Crystal  Symmetry  Theory  Remark  Result
Cu3PSe3S  Pmn2_1, no. 31  r²SCAN+rVV10  -  total magnetic moment 0.00 μB per formula unit
BeMnBaAs2  I-4m2, no. 119  r2SCAN  -  net moment 0.00 μB/formula unit
BiAsSe3  Pnma, no. 62  optB86b-vdW  -  total magnetic moment per formula unit 0.00 μB
Ta2TlCsS6  Cm, no. 8  r2SCAN  -  total magnetic moment 0.00 μB/formula unit
Fe3Zr2Ge  P6_3/mmc, no. 194  LDA  -  net magnetic moment 3.49 μB per formula unit
ZnSr2I6  P2_1/c, no. 14  r2SCAN  -  magnetic moment 0.00 μB per formula unit
CrRuTlO6  P-31m, no. 162  r2SCAN  another spin order may be lower  magnetic moment per formula unit 4.52 μB
ZrOTe  R-3m  r²SCAN+rVV10  -  total magnetic moment 0.00 μB per formula unit
Cd2CaSb2  P-3m1, no. 164  PBE  -  net magnetic moment 0.00 μB per formula unit
BaPdS2  Cmcm  r2SCAN  -  net moment 0.00 μB/formula unit
Tl24Zn7SnCl40  I-4m2  HSEsol  -  total magnetic moment 0.00 μB per formula unit
RuMnO4  I4_1/a, no. 88  r²SCAN+U  -  magnetic moment 0.00 μB per formula unit
NiPt8  I4/mmm, no. 139  PBEsol  -  net magnetic moment 2.00 μB/formula unit
KCs2Sb  F-43m, no. 216  HSEsol  -  total spin moment per formula unit 0.00 μB
MoTi3B4  Amm2, no. 38  r2SCAN  -  total magnetic moment 0.00 μB per formula unit
Rh2Ni15La2  R-3m, no. 166  r2SCAN  -  magnetic moment 9.56 μB per formula unit
NbAu3Mg2O6  C2/m, no. 12  HSE06  -  magnetic moment per formula unit 0.00 μB
cesium oxotetrafluorovanadate(V) (CsVOF4)  Pnma, no. 62  r2SCAN  -  magnetic moment 0.00 μB/formula unit
PtFe4  I4/mmm, no. 139  LDA  -  total magnetic moment 10.74 μB/formula unit
1T-chromium ditelluride  P-3m1, no. 164  RPBE  -  total magnetic moment per formula unit 2.44 μB
Tb2BiO2  I4/mmm  r2SCAN  another spin order may be lower  total spin moment 11.89 μB/formula unit
Al4Rh2Mn  P4/mmm, no. 123  r²SCAN+rVV10  -  magnetic moment 0.00 μB per formula unit
NaPO3  P-1  r2SCAN  -  magnetic moment per formula unit 0.00 μB
BeCaO2  P3_121, no. 152  r2SCAN  -  net moment per formula unit 0.00 μB
PbBiInSe3  P3m1  r2SCAN  -  net moment 0.00 μB/formula unit
TiGaCl6  R3  LDA  another spin order may be lower  total magnetic moment 1.00 μB per formula unit
L10 FeNi  P4/mmm, no. 123  LDA  -  total magnetic moment 3.24 μB/formula unit
TiMn2NiO6  R3, no. 146  optB88-vdW  -  magnetic moment per formula unit 6.0 μB
Mn4Pt3  R3, no. 146  r²SCAN+rVV10  not the ground state  magnetic moment per formula unit 16.68 μB
manganese dichloride (MnCl2)  Cmc2_1, no. 36  LDA  -  total magnetic moment per formula unit 0.00 μB
La2CuN2  I4/mmm  r2SCAN  -  net moment 0.00 μB/formula unit
BiLi2IO5  P4mm, no. 99  r2SCAN  -  total magnetic moment 0.00 μB/formula unit